{"compound": "trigonal PtSn2Se6", "space_group": "P-31m, #162", "method": "r2SCAN+rVV10", "ΔEf [eV per atom]": -0.47}
{"compound": "hexagonal MoSeTe", "space_group": "P63mc, #186", "system": "two-dimensional structure, 1 layer", "method": "rev-vdW-DF2", "remark": "doubtful", "surface ionisation energy [eV]": 5.72}
{"compound": "amorphous Hf2Si2O5N2", "system": "interstitial H, mean over sites, Fermi level at the valence band's top, against H2 molecules", "method": "r²SCAN", "remark": "the same calculation in HSE06 failed its lab check in oxides; a learned potential made the glass", "E_f (q = +1) [eV]": -1.76, "E_f (q = 0) [eV]": 1.17, "E_f (q = -1) [eV]": 2.64}
{"compound": "Fr3Cu3Ta2S8", "space_group": "C2", "method": "r2SCAN+rVV10", "zz component of the Ta electric-field-gradient tensor in its principal axis system [×10²¹ V/m²]": -10.6, "electric field gradient asymmetry η at the tantalum nucleus": 0.97, "absolute value of the nuclear quadrupole coupling constant of tantalum [MHz]": 812, "highest zero-field quadrupole resonance frequency of the Ta nuclei [MHz]": 156}
{"compound": "tetragonal Rh4HfMg3", "space_group": "P4/mmm, #123", "method": "r²SCAN", "bulk modulus [GPa]": 146}
{"compound": "tetragonal SnMnTl2Te4", "space_group": "I-42m, #121", "method": "TPSS", "maximum spin magnetic moment on a single atom [μ_B]": 4.210}
{"compound": "tetragonal CdBaSbF", "space_group": "P4/nmm, #129", "system": "at 300 K", "method": "r2SCAN+rVV10", "third- to second-order force ratio F3/F2 in percent at classical thermal displacements": 23, "percent 4-phonon contribution to τ⁻¹ of heat-carrying phonons": 9, "percentage contribution of tunneling to thermal conductivity": 4}
{"compound": "monoclinic Rh8Ni3", "space_group": "C2/m, #12", "system": "(111) face", "method": "r²SCAN", "electron work function [eV]": 4.56}
{"compound": "La4BiSe3", "space_group": "I4/mmm", "method": "r2SCAN+rVV10", "modulus of rigidity (G) [GPa]": 34.6, "Young's modulus E [GPa]": 88.8, "lateral contraction ratio ν": 0.28, "mass density [g cm⁻³]": 6.86, "B [GPa]": 68.1, "universal anisotropy index A^U": 2.7}
{"compound": "ZnNbF6", "space_group": "P312", "system": "neutral H interstitial, 24-atom cell, from the pure elements", "method": "r2SCAN+D3(BJ)", "ΔEf [eV]": 0.33}
{"compound": "orthorhombic TlBr", "space_group": "Cmcm, #63", "system": "valence-band holes", "method": "r2SCAN + SOC", "peak τ-scaled power factor σS²/τ at room temperature [×10¹⁰ W/(m K² s)]": 7.3, "peak τ-scaled power factor σS²/τ at 600 K [×10¹⁰ W/(m K² s)]": 25, "peak τ-scaled power factor σS²/τ at 900 K [×10¹⁰ W/(m K² s)]": 50}
{"compound": "monoclinic ZnRb2PH", "space_group": "P21/m, #11", "method": "r2SCAN+rVV10 shifted to the HSE06 gap", "n (E ∥ c, λ = 589 nm)": 2.21, "refractive index along a* (λ = 589 nm)": 2.37, "nb(589 nm)": 2.87}
{"compound": "high-temperature Ir2LaSi2", "method": "r²SCAN", "ΔEf [eV per atom]": -1.10}
{"compound": "cubic SnHf3", "space_group": "Pm-3n, #223", "system": "on the lattice of Ta3Sn", "method": "LDA", "DOS within ~0.2 eV of EF [states/eV per atom]": 1.040}
{"compound": "hexagonal Ni2LaCaSb2", "space_group": "P63/mmc, #194", "method": "r²SCAN", "ΔEf [eV per atom]": -0.85}
{"compound": "Zr3Ni", "space_group": "P4/mmm", "method": "r²SCAN", "DOS within ~0.2 eV of EF [states/eV per atom]": 0.806, "mean Fermi speed [10⁵ m/s]": 3.336, "ħω_p (directional average) [eV]": 4.067, "basal-plane Drude plasma energy ħω_p [eV]": 4.134, "ħω_p,c [eV]": 3.932, "directionally averaged resistivity–mean free path product [10⁻¹⁶ Ω m²]": 12.48}
{"compound": "tetragonal C20H20AgF6N4Sb", "space_group": "I-4, #82", "method": "r2SCAN+rVV10", "energy above hull (E_hull) [meV/atom]": 238, "E_coh [eV per atom]": 4.81, "mass density [g cm⁻³]": 1.96, "SOC-corrected formation energy [eV per atom]": -0.362}
{"compound": "trigonal Ga6N3PAs2", "space_group": "P31m, #157", "method": "r²SCAN", "lowest optical-branch frequency at the BZ center (negative for an imaginary mode) [cm^-1]": 83.49}
{"compound": "CsPbBrF2", "space_group": "Cmcm", "method": "r²SCAN", "ΔEf [eV per atom]": -2.32}
{"compound": "orthorhombic CrMgO4", "space_group": "Cmcm, #63", "system": "at 600 K", "method": "r²SCAN", "κ_lat (a axis) [W/(m·K)]": 6.2, "κph ∥ b [W/(m·K)]": 4.0, "lattice thermal conductivity along [001] [W/(m·K)]": 3.5}
{"compound": "CuZn3Te4", "space_group": "P-43m", "system": "+2% biaxial strain in the (110) plane", "method": "r²SCAN", "lowest optical-branch frequency at the BZ center (negative for an imaginary mode) [cm^-1]": 59.31}
{"compound": "orthorhombic AuCuLa2", "space_group": "Pmn21, #31", "method": "r²SCAN", "CIELAB lightness L*": 80, "CIELAB a*": 2, "b* value": 11, "C* (CIELAB color)": 11}
{"compound": "PdSi on AlN(000-1)", "method": "r²SCAN", "interface energy [J m⁻²]": 1.62}
{"compound": "hexagonal RuTaGe", "space_group": "P-6m2, #187", "system": "(11-20) face, 10.6 Å film", "method": "GAM", "surface energy γ [J m⁻²]": 2.60}
{"compound": "tetragonal MnRb3F7", "space_group": "P4/mbm, #127", "method": "r2SCAN+U", "electron DOS effective mass [m₀]": 19, "effective density of states in the conduction band at room temperature [cm⁻³]": 2.1e+21, "energy difference from the first conduction band to the next with the same spin [eV]": 0.00, "energy separation to the opposite-spin conduction band minimum [eV]": 0.60, "hole effective mass [m₀]": 5.4, "valence-band density-of-states effective mass [m₀]": 21}
{"compound": "triclinic Ta2Bi4O11", "space_group": "P-1, #2", "system": "at 300 K", "method": "r²SCAN", "cutoff frequency for 50% of the phonon heat transport [cm^-1]": 39, "cutoff frequency for 90% of the phonon heat transport [cm^-1]": 294}
{"compound": "orthorhombic Sn3Ti2", "space_group": "Cmce, #64", "method": "r²SCAN", "average volume per atom [Å3/atom]": 20.9}
{"compound": "orthorhombic Ga9Ag2Ca3", "space_group": "Immm, #71", "method": "r2SCAN, with independent particles", "extinction coefficient k of the film at 193 nm": 1.99, "film refractive index at 193 nm": 0.89, "layer thickness d (OD = 3, λ = 193 nm) [nm]": 57}
{"compound": "monoclinic Zn2HgCd3Te6", "space_group": "Pm, #6", "system": "chlorine substitutional on tellurium (next to 1 Cd and 3 Zn), 1 in 12", "method": "MACE-MPA-0 (machine-learned potential)", "ΔE_sub [eV]": -0.06}
{"compound": "cubic ordered InAs0.875P0.125", "space_group": "F-43m, #216", "system": "at 600 K", "method": "r2SCAN+rVV10", "third- to second-order force ratio F3/F2 in percent at classical thermal displacements": 25, "percent 4-phonon contribution to τ⁻¹ of heat-carrying phonons": 40}
{"compound": "NaLuS2", "space_group": "R-3m", "system": "Mg on Na's site", "method": "HSE06", "remark": "further charges may be stable", "(1+/0) thermodynamic transition level above the valence band edge [eV]": 3.23, "(1+/0) thermodynamic transition level below the conduction band edge [eV]": 0.05}
{"compound": "tetragonal AlRu2Sc", "space_group": "P4/mmm, #123", "method": "r²SCAN", "D(EF) [per eV per atom]": 0.87}